First-principles data

- hexagonal NiSb(10-11)/fcc Cu(110), fit 4: r2SCAN+rVV10 work per unit area to separate the interface into two free surfaces 3.02 J/m^2, shortest film–substrate distance 2.32 Å, Φ(NiSb) − Φ(Cu) -0.181 eV
- Ba6Mg7H26 (Immm, #71): r2SCAN one-dimensional r.m.s. amplitude of vibration of barium atoms at 298 K 0.103 Å, one-dimensional r.m.s. amplitude of vibration of magnesium atoms at 298 K 0.101 Å, one-dimensional r.m.s. amplitude of vibration of hydrogen atoms at 298 K 0.167 Å
- C10H6CaN4O4 (I41/amd, #141): r2SCAN+rVV10 modulus of rigidity 10.1 GPa, modulus of elasticity 27.2 GPa, transverse contraction ratio 0.35, crystallographic density D_x 1.77 g cm⁻³, hydrostatic bulk modulus 29.7 GPa, universal elastic anisotropy index 7.3
- BaEuInNbO6 (F-43m, #216): r2SCAN calculated energy band gap 0.89 eV
- LaAu2Sn (P63/mmc, #194): r2SCAN volume-normalised absorption cross-section of a small spherical particle in water over 400–700 nm 18 μm²/μm³, volume-normalised absorption cross-section of a small spherical particle in water over 700–1350 nm 6.9 μm²/μm³
- K2AgAl3F12 (R-3m, #166): r2SCAN conduction-band density-of-states effective mass 0.65 mₑ, N_C (300 K) 1.3e+19 cm⁻³, energy of the next conduction band above the lowest one 2.98 eV, valence band DOS mass 35 mₑ, N_v at 300 K 5.3e+21 cm⁻³, ΔE(VB1–VB2) 0.00 eV
- Ba3Ti2O7 (Fmm2, #42), Ti vacancy (V_Ti): HSE06 (remark: further charges may be stable) (2+/0) CTL above the VBM 1.07 eV, (2+/0) CTL below the CBM 2.80 eV, (0/3-) CTL above the VBM 1.44 eV, (0/3-) CTL below the CBM 2.43 eV, (3-/4-) CTL above the VBM 1.49 eV, (3-/4-) CTL below the CBM 2.38 eV
- Y2Fe2RhIr2B4 (Fmmm, #69): r2SCAN average volume per atom 13.4 Å^3/atom
- R-3c LaAlO3(10-14) on F-43m GaP(110): r2SCAN+rVV10 with HSE06 band edges valence band offset ΔE_v (positive if lower in GaP) -3.46 eV, conduction band offset ΔE_c (positive if lower in GaP) -0.43 eV
- CaAs2O6 (P63/mcm, #193): r2SCAN crystallographic density D_x 4.57 g cm⁻³, energy above the lowest-energy combination of other phases 6 meV atom⁻¹, energy of cohesion 4.69 eV atom⁻¹
- UCl2F2 (C2/m, #12): r2SCAN+rVV10 shifted to the HSE06 gap n(0) 1.74, ε_∞ 3.04, refractive index at a wavelength of 589 nm 1.77, long-wavelength refractive-index anisotropy 0.159, Δn at 589 nm 0.180, V-number 35
- K2UO4 (I4/mmm): PBEsol ε(0) 12.9
- Cu5Zn2Ge (Pm, #6): r2SCAN with the coupling to phonons electronic specific heat coefficient γ calculated with r2SCAN 6.39 mJ/(mol K²)
- BaSr4Ag (P21/m, #11): r2SCAN energy of cohesion 2.05 eV atom⁻¹, crystallographic density D_x 3.21 g cm⁻³
- Sr2Ti3O8 (C2/m, #12): r2SCAN strong optical absorption onset E_onset at 10 μm⁻¹ 3.813 eV, spectral reflectance at 589 nm 14.92 %, refractive index at a wavelength of 589 nm 2.259, extinction coefficient at 589 nm 0.000, refractive index at a wavelength of 193 nm 2.489, extinction coefficient at 193 nm 0.958
- MgRh2Sb (Fm-3m), (110) surface: r2SCAN+rVV10 surface energy 1.02 J/m^2
- Cs2Mn3Te4 (Ibam, #72), T = 300 K: r2SCAN+rVV10 ω at 50% κ_ph accumulation 30 cm^-1, ω at 90% κ_ph accumulation 64 cm^-1
- Cs2FeCr(CN)6 (Fm-3m, #225): r2SCAN shifted to the HSE06 gap 589 nm absorption coefficient due to k-conserving transitions 4.7 per μm, photovoltaic efficiency limit of a 0.5 μm film from direct optical transitions 10.0 %
- Ti2NiIrCu2Ga2 (P-4m2, #115): r2SCAN interband ε_2 at 3 eV 15, interband ε_2 at 5 eV 11
- Zn7Al (I4/mmm, #139): r2SCAN partial DOS of Zn 3d states at E_F per eV and Zn atom 0.010, partial DOS of Al 3p states at E_F per eV and Al atom 0.33
- SiSe2 (silicon(IV) selenide) (P21/c, #14), hole carriers: HSE06 + SOC 600 K Seebeck coefficient when doped to 1e+18 carriers per cubic centimeter 769 μV/K, 600 K Seebeck coefficient when doped to 1e+19 carriers per cubic centimeter 570 μV/K, 600 K Seebeck coefficient when doped to 1e+20 carriers per cubic centimeter 372 μV/K, 600 K Seebeck coefficient when doped to 1e+21 carriers per cubic centimeter 173 μV/K
- Hf4Rh5Ir (C2/m, #12): r2SCAN DOS at E_F with SOC 0.36 per eV per atom, cohesive energy including spin-orbit coupling 6.63 eV atom⁻¹
- Ag3SbS4 (Pmn21, #31): HSE06 calculated direct gap E_g^dir 1.19 eV
- Sn5Sb4Se (I4/mmm): r2SCAN+rVV10 modulus of rigidity 29.6 GPa, modulus of elasticity 76.2 GPa, transverse contraction ratio 0.29, crystallographic density D_x 6.87 g cm⁻³, hydrostatic bulk modulus 60.0 GPa, universal elastic anisotropy index 1.7
- amorphous Al0.41Si0.38Y0.21O1.69: a learned potential dens. 3.133 g cm⁻³, total atom concentration 75.272 atoms/nm³, mean cation coordination number 4.643
- KSr(CO3)F (potassium strontium fluorocarbonate) (P-6m2, #187): r2SCAN ΔH_f -2.60 eV atom⁻¹
- CaSc3Au4 (R-3m, #166): r2SCAN partial DOS of Ca 3d states at E_F per eV and Ca atom 0.39, partial DOS of Sc 3d states at E_F per eV and Sc atom 0.72, partial DOS of Au 5d states at E_F per eV and Au atom 0.077
- AuIrS2 (R-3m, #166): PBEsol B_0 134 GPa
- Ti2WSi6 (C222, #21): r2SCAN mean atoms-in-molecules (AIM) charge on Ti 1.26 e, mean atoms-in-molecules (AIM) charge on W 0.16 e, mean atoms-in-molecules (AIM) charge on Si -0.45 e
- PbSi6CGe6 (Cm, #8): r2SCAN calculated energy band gap 0.00 eV
- Mg2Ni2Al (Immm, #71): r2SCAN volume-normalised absorption cross-section of a small spherical particle in water over 400–700 nm 19 μm²/μm³, volume-normalised absorption cross-section of a small spherical particle in water over 700–1350 nm 6.3 μm²/μm³
- La2Pd3GeSi4 (P-4m2, #115): r2SCAN real part of the relative permittivity at 633 nm -0.89, ε″(633 nm) 18